compound	symmetry	theory	result
Y2Mg3Ge2	P-1	GGA-PBEsol	volume of the conventional unit cell (7 atoms) 154.8 Å³; volume per atom 22.11 Å³
WC-type vanadium carbide	-	WC	cell volume V 18.18 Å³; number of formula units Z 1
K<sub>4</sub>Ag<sub>2</sub>SbBi	Amm2, No. 38	N12	unit-cell volume (16 atoms) 562.7 Å³; volume per atom 35.17 Å³
Sn<sub>2</sub>GeSi<sub>3</sub>N<sub>8</sub>	Pm, No. 6	PET-OMat-S (machine-learned potential)	unit-cell volume 179.2 Å³; number of formula units Z 1
epsilon-iron monosilicide	P2<sub>1</sub>3, No. 198	MS-B86bl	unit cell volume 86.03 Å³; number of atoms in the cell 8; volume per atom 10.75 Å³
tin monosulfide (SnS)	Pmn2<sub>1</sub>, No. 31	HSE06+D3	unit cell volume (4 atoms) 98.72 Å³
L12 Ni<sub>3</sub>Pd	-	GGA-PBEsol	volume of the conventional unit cell 46.10 Å³; number of atoms in the cell 4
W<sub>3</sub>S<sub>5</sub>Te	Cm, No. 8	rev-vdW-DF2	unit cell volume (Z = 2) 349.5 Å³
Fe-Hg-Al-Ga compound FeHg<sub>2</sub>Al<sub>3</sub>Ga<sub>3</sub>	P-62m, No. 189	GGA-PBEsol	unit cell volume 153.7 Å³; number of atoms in the cell 9
alpha-magnesium chloride	-	PBEsol+D3(BJ)	cell volume (hexagonal axes) 189.2 Å³; number of formula units Z 3
tungsten(VI) oxide (WO<sub>3</sub>)	Pm-3m, No. 221	MACE-MPA-0 (machine-learned potential)	cell volume V 57.57 Å³; number of atoms in the cell 4
thallium gallium oxide (TlGa<sub>3</sub>O<sub>6</sub>)	Pna2<sub>1</sub>, No. 33	r2SCAN+rVV10	cell volume V (40 atoms) 448.0 Å³; volume per atom 11.20 Å³
Cu<sub>2</sub>BeGeSe<sub>4</sub>	I-42m, No. 121	r²SCAN	conventional cell volume (Z = 2) 324.8 Å³; volume per atom 20.30 Å³
BST50 (BaSrTi<sub>2</sub>O<sub>6</sub>)	Amm2, No. 38	AM05	cell volume 247.0 Å³; number of atoms in the cell 20
barium chromium tin oxide (Ba<sub>3</sub>Cr<sub>2</sub>SnO<sub>9</sub>)	P6<sub>3</sub>mc, No. 186	PBE+U	unit cell volume 414.6 Å³; number of atoms in the cell 30
gamma-Ge3N4	Fd-3m	PET-OMAD-S+D3(BJ) (machine-learned potential)	cell volume 546.9 Å³; number of atoms in the cell 56
In<sub>2</sub>PAs	P3m1, No. 156	GGA-PBEsol	unit cell volume 106.9 Å³; number of formula units Z 1
bismuth ruthenium fluoride (BiRuF<sub>7</sub>)	P2<sub>1</sub>/c, No. 14	r2SCAN+rVV10	conventional cell volume (36 atoms) 502.6 Å³; volume per atom 13.96 Å³
PtAlO2	R-3m	r²SCAN	volume of the conventional unit cell (hexagonal axes) 124.4 Å³; number of formula units Z 3; volume per atom 10.37 Å³
Rb<sub>3</sub>LuBrCl<sub>5</sub>	P1, No. 1	HISS	conventional cell volume 356.2 Å³; number of atoms in the cell 10
tin lead telluride (SnPb<sub>5</sub>Te<sub>6</sub>)	P-31m, No. 162	HSE03	volume of the conventional unit cell 418.5 Å³; number of formula units Z 1; volume per atom 34.88 Å³
zinc-blende cadmium sulphide	-	GGA-PBEsol	cell volume 198.6 Å³; number of atoms in the cell 8
PbAlGeH	P3m1	GGA-PBEsol	volume of the unit cell 73.29 Å³; number of atoms in the cell 4
rock-salt yttrium nitride	-	GGA-PBE	conventional cell volume 118.4 Å³; number of atoms in the cell 8